According to r2SCAN, orthorhombic Ti6CuGa5 (Cmmm, no. 65) has an energy above hull of 19 meV/atom, a cohesive energy of 4.31 eV/atom, a states at Fermi level of 0.62 per eV per atom, an unenhanced Sommerfeld coefficient of 17.4 mJ/(mol K²) and a density of 6.34 g/cm³.

According to r2SCAN, tetragonal Mg2IrPt (P4/mmm, no. 123) has an energy above hull of 31 meV/atom, a cohesive energy of 4.68 eV/atom, a states at Fermi level of 0.28 per eV per atom, an unenhanced Sommerfeld coefficient of 2.64 mJ/(mol K²), a density of 12.05 g/cm³ and a formation energy with spin-orbit coupling of -0.593 eV/atom.

At the r2SCAN level, RhPt12Ga3 (P4/mmm) shows an energy above hull of 32 meV/atom, a cohesive energy of 5.47 eV/atom, a states at Fermi level of 0.85 per eV per atom, an unenhanced Sommerfeld coefficient of 32.0 mJ/(mol K²), a density of 18.4 g/cm³ and a formation energy with spin-orbit coupling of -0.312 eV/atom.

According to r²SCAN+rVV10, harmonic, monoclinic Ag2MgSiS4 (Pc, no. 7) has a ratio of the lowest phonon gap's upper edge to its lower (1 if there is no gap) by r2SCAN of 1.32, a zero-point energy by r2SCAN of 42.4 meV per atom and a vibrational entropy at 298 K by r2SCAN of 256.0 J/(mol K).

According to r²SCAN+rVV10, rhombohedral Zr4SnSe8 (R-3m, no. 166) has an energy above hull of 72 meV/atom, a cohesive energy of 5.15 eV/atom, a states at Fermi level of 0.39 per eV per atom, an unenhanced Sommerfeld coefficient of 11.8 mJ/(mol K²), a density of 5.41 g/cm³ and a formation energy with spin-orbit coupling of -1.374 eV/atom.

According to r2SCAN, hexagonal Mg3Rh2PdIn3 (P-62m, no. 189) has an energy above hull of 65 meV/atom, a cohesive energy of 3.49 eV/atom, a states at Fermi level of 0.40 per eV per atom, an unenhanced Sommerfeld coefficient of 8.46 mJ/(mol K²) and a density of 7.62 g/cm³.

According to PBEsol+DMFT, tetragonal BaYMn4P4 (P4/mmm, no. 123) (at 6 GPa) has an electronic heat capacity coefficient γ of 82.55 mJ/(mol K²).

According to PBEsol, PbCd2SSe2 (P-3m1) has an entropy at 298.15 K of 269.04 J/(mol K).